First-principles data

Formula	Space group	System	Method	Result
Al3Pd3Mg	#166	-	DFT (r2SCAN)	energy above hull 110 meV/atom; cohesive energy 4.25 eV/atom; states at Fermi level 0.41 per eV per atom; unenhanced Sommerfeld coefficient 6.79 mJ/(mol K²); density 6.27 g/cm³
Pd8Cu2S	Immm	-	DFT (r2SCAN)	energy above hull 64 meV/atom; cohesive energy 4.04 eV/atom; states at Fermi level 0.63 per eV per atom; unenhanced Sommerfeld coefficient 16.5 mJ/(mol K²); density 10.45 g/cm³
PbCu2S2Te	#44	-	PBEsol+DMFT	electronic heat capacity coefficient γ 11.574 mJ/(mol K²)
PtLi2Sb	#216	-	DFT (r2SCAN)	energy above hull 0.0 meV/atom; cohesive energy 3.58 eV/atom; states at Fermi level 0.30 per eV per atom; unenhanced Sommerfeld coefficient 2.80 mJ/(mol K²); density 8.75 g/cm³; formation energy with spin-orbit coupling -0.716 eV/atom
TlSr2N	#63	-	r2SCAN+rVV10	energy above hull 0.0 meV/atom; cohesive energy 3.42 eV/atom; states at Fermi level 0.40 per eV per atom; unenhanced Sommerfeld coefficient 3.76 mJ/(mol K²); density 6.36 g/cm³; formation energy with spin-orbit coupling -0.690 eV/atom
ZnIn2SiN4	Pc	-	PET-MAD, harmonic, at constant volume, on a structure that the potential relaxed and DFT didn't	harmonic heat capacity at 298 K by a learned potential 141.6 J/(mol K)
Cd2TeSe	I-42d	element: Te	r2SCAN+rVV10, harmonic	ratio of the lowest phonon gap's upper edge to its lower (1 if there is no gap) by r2SCAN 1.05; zero-point energy by r2SCAN 20.8 meV per atom; vibrational entropy at 298 K by r2SCAN 181.6 J/(mol K); mean frequency of Te's vibrations by r2SCAN 109 cm⁻¹; mean force constant of Te by r2SCAN 109 N/m; root-mean-square displacement of Te along one axis at 0 K by r2SCAN 0.0427 Å
V2MgO4	#8	-	r2SCAN+U	isochoric heat capacity (50 K) 8.4 J/(mol K); isochoric heat capacity (100 K) 37.8 J/(mol K); isochoric heat capacity (200 K) 96.6 J/(mol K); isochoric heat capacity (298 K) 129.5 J/(mol K); isochoric heat capacity (600 K) 161.0 J/(mol K); isochoric heat capacity (1000 K) 169.4 J/(mol K)